First-principles data

Crystal & Symmetry & Case & Functional & Remark & Result & experimental value \\
\hline
alpha-Li$_3$BN$_2$ & - & - & r²SCAN & - & crystallographic density D$_x$ 1.78 g/cc; signed distance to the hull of all other phases (positive above) -200 meV atom⁻¹; cohesive energy 4.37 eV/atom & Li3BN2 (α, tetragonal, P42212): density 1.75 g/cm³ (experimental density) \\
Bi2Zr2O7 & Fd-3m & - & r²SCAN & - & crystallographic density D$_x$ 7.67 g/cc; signed distance to the hull of all other phases (positive above) 75 meV atom⁻¹; cohesive energy 5.81 eV/atom & - \\
RbAuPo & P6$_3$/mmc, no. 194 & - & r²SCANh & - & crystallographic density D$_x$ 7.52 g/cc; signed distance to the hull of all other phases (positive above) 16 meV atom⁻¹ & - \\
amorphous Sn$_{0.79}$Al$_{0.21}$O$_{1.895}$ & - & - & r²SCAN+rVV10 & a learned potential made the glass & mass density ρ$_m$ 5.97 g/cc & - \\
tetragonal AuYF6 & No. 90 & - & r²SCAN & - & crystallographic density D$_x$ 5.87 g/cc; signed distance to the hull of all other phases (positive above) 28 meV atom⁻¹; cohesive energy 4.41 eV/atom & - \\
CaF$_2$ & Fm$\bar{3}$m, no. 225 & biaxially strained by -3% in the (110) plane & HSE & - & crystallographic density D$_x$ 3.286 g/cc; avg. NN distance r$_{NN}$ 2.308 Å; smallest first-neighbour distance of calcium 2.308 Å; maximum distance from Ca to its first-shell neighbors 2.375 Å; out-of-plane strain normal to (110) 2.618 % & unstrained CaF2 (cubic, Fm-3m): density 3.18 g/cm³ (293 K) \\
Bi$_{12}$ZnO$_{20}$ sillenite & - & - & r²SCAN & - & crystallographic density D$_x$ 9.35 g/cc & - \\
amorphous Ge$_{0.13}$Te$_{0.52}$S$_{0.35}$ & - & - & r²SCAN+rVV10 & a learned potential made the glass & dens. 4.525 g/cc; tensile modulus 18.364 GPa; mean coordination number 2.363; mean nearest-neighbour bond distance 2.511 Å; formation energy per atom -0.027 eV/atom & - \\
Pt$_5$ZnAs & P4/mmm, no. 123 & - & r²SCAN & - & crystallographic density D$_x$ 16.90 g/cc; signed distance to the hull of all other phases (positive above) -6 meV atom⁻¹; cohesive energy 5.01 eV/atom; electronic DOS g(E$_F$) 0.45 per eV per atom & - \\
Ag$_2$GaBSe$_4$ & P1, no. 1 & non-spin-polarized & r²SCAN+rVV10 & - & crystallographic density D$_x$ 5.93 g/cc; cohesive energy 3.63 eV/atom & - \\
orthorhombic TaPdBa4O8 & No. 65 & - & r²SCAN & elastically unstable & crystallographic density D$_x$ 7.10 g/cc & - \\
amorphous Ga$_{0.07}$As$_{0.5}$S$_{0.43}$ & - & - & a learned potential & - & dens. 3.560 g/cc; number density 38.202 atoms/nm³; mean coordination number 2.662 & - \\
Ba$_4$Zn$_2$O & P4/nmm, no. 129 & - & r²SCAN & - & crystallographic density D$_x$ 5.01 g/cc; signed distance to the hull of all other phases (positive above) 49 meV atom⁻¹; cohesive energy 2.85 eV/atom; electronic DOS g(E$_F$) 0.59 per eV per atom & - \\
Ti$_2$SiO$_6$ & P222, no. 16 & - & r²SCAN & - & crystallographic density D$_x$ 3.17 g/cc; signed distance to the hull of all other phases (positive above) 33 meV atom⁻¹; cohesive energy 6.65 eV/atom & - \\
MgIn6Sn5 & Cmmm & - & r²SCAN & - & crystallographic density D$_x$ 6.90 g/cc & - \\
In$_2$GeSe$_2$ & R3m, no. 160 & - & r²SCAN+rVV10 & - & crystallographic density D$_x$ 5.43 g/cc; signed distance to the hull of all other phases (positive above) 4 meV atom⁻¹; cohesive energy 3.47 eV/atom & - \\